rhombohedral MgGa2Se4 in #166, for T = 600 K / r2SCAN+rVV10 / median velocity of phonons carrying heat along the best-conducting direction: 1.7 km s⁻¹ / median relaxation time of heat-carrying phonons along the highest-κ direction: 7.2 ps
monoclinic ScHfAu4 in #12 / r2SCAN-L / DOS within ~0.2 eV of EF: 0.227 states/eV per atom
rhombohedral Sc4MgIr3 in #166 / r²SCAN / Sc 3d orbital occupancy per atom: 1.9 / centre of gravity of the occupied Sc 3d states with respect to the Fermi energy: -2.42 eV / Ir 5d orbital occupancy per atom: 8.1 / centre of gravity of the occupied Ir 5d states with respect to the Fermi energy: -2.87 eV
MgCd2HgS4 in I-42m, +1% biaxial strain in the (001) plane / r²SCAN / static εr: 10.4